Computed values

With r2SCAN+rVV10 with HSE06 band edges, we obtain for nitrogen at the oxygen position in alpha-Bi2O5Se (Aem2, #39) (defect on 8d at 0.42, 0.15, 0.17, under the growth conditions where it forms most easily) an energy of defect formation with the Fermi level at the gap centre of 3.05 eV.

Calculations on P on Si's site in KNa2YSi6O15 (Imma) (site 8h at 0 0.15 0.72, in the growth that favours it most) with r2SCAN with HSE06 band edges yield an energy of defect formation with the Fermi level at the gap centre of 0.43 eV.

Calculations on a sulfur antisite on the tellurium site in CdCu2S2SiTe2 (Fmm2, #42) (Δμ at the growth limit of lowest defect ΔHf) with r2SCAN with HSE06 band edges yield an energy of defect formation with the Fermi level at the gap centre of 0.01 eV.

Calculations on fluorine at the tellurium position in ordered Cd0.8Zn0.2Te (R3m, #160) (Wyckoff position 3a at (0, 0, 0.15), chemical potentials most favourable to the defect) with r2SCAN+rVV10 with HSE06 band edges yield an energy of defect formation with the Fermi level at the gap centre of 1.33 eV.

With r2SCAN with HSE06 band edges, we obtain for nitrogen at the phosphorus position in CdP4 (P2_1/c, #14) (crystallographic site 4e at (0.26, 0.21, 0.75), synthesis conditions most favoring the defect) an energy of defect formation with the Fermi level at the gap centre of 1.29 eV.

Calculations on a palladium vacancy defect in BaPdS2 (Cmcm, #63) (Δμ at the growth limit of lowest defect ΔHf) with r2SCAN+rVV10 with HSE06 band edges (remark: further charges may be stable) yield an energy of defect formation with the Fermi level at the gap centre of 1.07 eV.

With r2SCAN with HSE06 band edges, we obtain for sulfur at the oxygen position in Li2Mg2NO9P3 (P2_13, #198) (Wyckoff position 12b (0.01, 0.89, 0.21), chemical potentials fixed by the host's decomposition products) (remark: further charges may be stable) an energy of defect formation with the Fermi level at the gap centre of 0.77 eV.

With r2SCAN with HSE06 band edges, we obtain for vanadium at the gallium position in ordered GaAs0.75P0.25 (P-43m, #215) (Δμ at the growth limit of lowest defect ΔHf) an energy of defect formation with the Fermi level at the gap centre of 1.69 eV.